Computed values

| Formula | Space group | Method | Remark | Result | observed |
|---|---|---|---|---|---|
| Cd3Al7B12 | P31m, #157 | r²SCAN | - | density 4.40 g/cm³; energy above competing phases 44 meV/atom; cohesive energy 4.67 eV/atom; states at Fermi level 0.15 per eV per atom | - |
| Mg2Zn3Ti5O15 | R-3, #148 | r²SCAN+U | - | density 4.67 g/cm³; energy above competing phases 7 meV/atom | - |
| Y4GeN3 | P6_3/mmc, #194 | r²SCAN | - | density 5.78 g/cm³; energy above competing phases 75 meV/atom; cohesive energy 5.98 eV/atom; states at Fermi level 0.14 per eV per atom | - |
| Cs2Na2B10O17 | C2/c, #15 | r²SCAN | - | density 3.01 g/cm³; energy above competing phases -6 meV/atom; cohesive energy 6.24 eV/atom | - |
| La5Mn2B6 | R-3m, #166 | r²SCAN | - | density 6.22 g/cm³ | - |
| enargite Cu3AsS4 | - | r²SCAN | - | density 4.52 g/cm³; energy above competing phases 24 meV/atom; cohesive energy 3.57 eV/atom | density 4.43 g/cm³ (enargite) |
| RuNiAg2 | Fm-3m, #225 | PBEsol | - | density 10.71 g/cm³; mean distance to the nearest neighbour 2.664 Å; lattice constant a 6.152 Å; mean distance from the Ag site to its 8 nearest neighbours 2.664 Å | - |
| Ti2Ge | P6_3/mmc, #194 | r²SCAN | - | density 5.96 g/cm³; cohesive energy 5.02 eV/atom; states at Fermi level 0.084 per eV per atom | - |
| Hf4CoGa | P4/mcc, #124 | PBEsol | - | density 12.74 g/cm³; energy above competing phases 24 meV/atom; states at Fermi level 1.34 per eV per atom | - |
| Cs2AgPBr6 | Fm-3m, #225 | HSE06 | - | density 4.539 g/cm³; mean distance to the nearest neighbour 2.861 Å; lattice constant a 10.90 Å; mean distance from the P site to its 6 nearest neighbours 2.576 Å | - |
| Pb3MgS4 | Cmmm | HSE06 | - | density 6.598 g/cm³; mean distance to the nearest neighbour 2.818 Å; lattice constant a 8.230 Å; lattice constant b 11.58 Å; lattice constant c 4.090 Å; mean distance from the Pb site to its 6 nearest neighbours 2.953 Å | - |
| Li4Ca3Si2N6 | C2/c | r²SCAN+rVV10 | - | density 2.91 g/cm³; energy above competing phases 13 meV/atom; cohesive energy 4.63 eV/atom | - |
| LiNi16IrO18 | Cm | r²SCAN+U | - | density 7.14 g/cm³; energy above competing phases 38 meV/atom | - |
| YPd2Al | P6_3/mmc, #194 | r²SCAN | - | density 7.30 g/cm³; energy above competing phases -9 meV/atom; cohesive energy 4.94 eV/atom; states at Fermi level 0.54 per eV per atom | - |
| Zr2Nb4Mn12Ga9C9 | C2/m | PBEsol | - | density 7.87 g/cm³; energy above competing phases -10 meV/atom; states at Fermi level 0.70 per eV per atom | - |
| Mg5CdS2Se2Te2 | P1 | HSE06 | - | density 3.559 g/cm³; mean distance to the nearest neighbour 2.541 Å; lattice constant a 7.395 Å; lattice constant b 7.396 Å; lattice constant c 7.408 Å; mean distance from the Cd site to its 4 nearest neighbours 2.665 Å | - |
| Mn3Sn2Se2 | R-3m, #166 | PBEsol | - | density 7.875 g/cm³; mean distance to the nearest neighbour 2.447 Å; lattice constant a 5.391 Å; lattice constant c 14.08 Å; mean distance from the Se site to its 3 nearest neighbours 2.324 Å | - |
| NiSe2 | C2/m, #12 | r²SCAN | - | density 6.694 g/cm³; mean distance to the nearest neighbour 2.401 Å; lattice constant a 18.30 Å; lattice constant b 3.581 Å; lattice constant c 4.922 Å; β of the conventional cell 90.04 ° | NiSe2 (Pa-3): density 6.7948 g/cm³ (300 K) |
| Fe3CoCuAl5 | Pm | r²SCAN | - | density 5.74 g/cm³; energy above competing phases 32 meV/atom; cohesive energy 4.33 eV/atom; states at Fermi level 0.43 per eV per atom | - |
| CuW2O6 | P-1, #2 | r²SCAN | - | density 7.24 g/cm³; energy above competing phases 42 meV/atom; cohesive energy 6.11 eV/atom; states at Fermi level 0.10 per eV per atom | - |
| non-crystalline Te57Ge32Sb11 | - | r²SCAN+rVV10 | a learned potential made the glass | density 5.631 g/cm³; Young's modulus 26.470 GPa; mean coordination 2.844; mean bond length 2.772 Å; formation energy 0.040 eV/atom | - |
| Mn2P3O10 | P2_1/m, #11 | r²SCAN+U | - | density 3.38 g/cm³ | - |
| PtCuZn6 | R-3m, #166 | r²SCAN | elastically unstable | density 9.93 g/cm³ | - |
| Mo4O11 | Pmc21 | r²SCAN+U | - | density 3.99 g/cm³ | - |